Computed values

Q: What does r²SCAN give for ZrTiAg (P4/nmm)?
A: The B0 is 110 GPa.